Calculated properties

Li3SmBi2 [P-3m1]
functional: r2SCAN
G: 31.5 GPa
tensile modulus: 75.3 GPa
negative ratio of transverse to axial strain: 0.19
D_calc: 7.01 g cm⁻³
bulk modulus under hydrostatic loading: 41.1 GPa
universal anisotropy: 0.98

Rb2WS4 [Pnma], at 300 K
functional: r2SCAN+rVV10
lattice thermal conductivity along the a axis: 0.40 W m⁻¹ K⁻¹
phonon thermal conductivity along b: 0.52 W m⁻¹ K⁻¹
lattice thermal conductivity along the c axis: 0.34 W m⁻¹ K⁻¹

rhombohedral YTi₂S [R3m, No. 160]
functional: PBEsol
incompressibility: 79 GPa

orthorhombic Au₂Pd₈Se [Imm2, No. 44]
functional: r2SCAN
total DOS at the Fermi energy calculated with SOC: 0.48 per eV per atom

CuAlSe₂ (110) (I4̄2d) covered by BeTe (110) (F4̄3m), fit 3
functional: HSE06
remark: this method missed its lab check
valence-band edge of BeTe above that of CuAlSe₂: 0.67 eV
conduction-band edge of BeTe above that of CuAlSe₂: 0.75 eV

2D heterostructure WSe₂/PbI₂
functional: r2SCAN+rVV10
E_b: 11.8 meV Å⁻²
van der Waals gap: 3.65 Å
interface dipole energy: 0.0423 eV

Bi6WO12 [R-3]
functional: PBEsol
E_f: -1.53 eV atom⁻¹

(101̄2) chromium aluminum carbide MAX phase surface [P6₃/mmc, No. 194]
functional: r2SCAN
work function Φ: 4.16 eV

monoclinic Zn₂Hg₂STe₂Se [Pm, No. 6]
functional: HSE06
mean atomic volume: 28.2 A^3/atom

trigonal PaHg₂F₆ [P3̄1m, No. 162]
functional: r2SCAN
volume-normalised absorption cross-section of a small spherical particle in water over 400–700 nm: 2.2 μm²/μm³
volume-normalised absorption cross-section of a small spherical particle in water over 700–1350 nm: 25 μm²/μm³

monoclinic NpMg₂Na₃O₆ [C2/m, No. 12]
functional: r2SCAN
E_above_hull: 42 meV per atom
cohesive energy: 4.98 eV atom⁻¹
D_calc: 5.29 g cm⁻³
ΔE_f with SOC: -2.658 eV atom⁻¹

monoclinic PdNa₂P₂O₇ [C2/c, No. 15], antisite palladium on the sodium sublattice (PdNa)
functional: r2SCAN with HSE06 band edges
N_unpaired (q = 0): 1

Cs6CdS4 [P63mc]
functional: r2SCAN+rVV10
mean atoms-in-molecules (AIM) charge on Cs: 0.76 e
mean atoms-in-molecules (AIM) charge on Cd: 0.81 e
mean atoms-in-molecules (AIM) charge on S: -1.34 e

triclinic C₁₀H₁₆N₂S₄ [P1̄, No. 2]
functional: r2SCAN+rVV10
n-type DOS effective mass: 8.1 m_e
N_C (300 K): 5.8e+20 cm^-3
spacing of the two lowest CBs: 0.03 eV
hole eff. mass: 28 m_e
m*_DOS,h: 9.9 m_e
N_v at 300 K: 7.8e+20 cm^-3

monoclinic HgSO₄·3H₂O [Cc, No. 9]
functional: r2SCAN+rVV10
V_zz at the S nucleus: -0.76 ×10²¹ V/m²
asymmetry parameter of the electric field gradient at S: 0.85
unsigned quadrupole coupling constant (QCC) of S: 1.28 MHz
frequency of the uppermost S NQR line: 0.711 MHz

defect chalcopyrite Al₂CdTe₄, native tellurium interstitial (Teᵢ)
functional: r2SCAN+rVV10 with HSE06 band edges
remark: further charges may be stable
0–0 transition energy for electron capture starting from charge state +1: 1.88 eV
Franck-Condon shift d_FC for capture of an electron by a center of charge +1: 0.39 eV
average phonon energy ⟨ħω⟩ for electron trapping at a defect of charge +1: 18 meV
S (Huang–Rhys, lower bound) for e⁻ capture at q = +1: 21.4
classical barrier for electron capture by multiphonon emission at a center of charge +1: 1.43 eV
luminescence peak if a centre of charge +1 captures an electron radiatively: 1.49 eV

Fe3Co2 [R-3m]
functional: r2SCAN
G: 108 GPa
tensile modulus: 272 GPa

orthorhombic Zr₃SbN [Cmcm, No. 63]
functional: r2SCAN
magnetic moment: 0.00 μB/atom

cubic Al₇Ni₃ [Im3̄m, No. 229]
functional: r2SCAN
E_f: -0.45 eV atom⁻¹

tetragonal Zn₇RhLa₂ [P4̄m2, No. 115]
functional: r2SCAN
mean Bader atomic volume of lanthanum: 22.8 Å3
mean Bader atomic volume of rhodium: 21.8 Å3
mean Bader atomic volume of zinc: 17.7 Å3

Pt9Te7 [R3m], (0001) surface, slab: large
functional: BEEF-vdW, on RPBE's structures
OH adsorption energy (BEEF-vdW): 0.63 eV
OOH adsorption energy (BEEF-vdW): 3.55 eV
E_ads(OH) − E_ads(OOH) (BEEF-vdW): -2.93 eV

orthorhombic MnCO₃ (manganese carbonate) [Pnma, No. 62]
functional: r2SCAN+U
stiffness coefficient c11: 127 GPa
stiffness coefficient c12: 70.0 GPa
stiffness coefficient c13: 80.8 GPa
stiffness coefficient c22: 187 GPa
stiffness coefficient c23: 96.7 GPa
stiffness coefficient c33: 147 GPa

cubic Ir₅AuS₈ [F4̄3m, No. 216]
functional: r2SCAN
magnetic moment: 0.14 μB/atom

YSiS3 [P21/c]
functional: r2SCAN
Pugh ratio (K/G): 2.10
longitudinal acoustic velocity: 5.17 km/s
transverse sound velocity: 2.79 km/s
average elastic wave velocity v_m: 3.11 km/s
θ_D: 334 K
κ_ph,min: 0.78 W m⁻¹ K⁻¹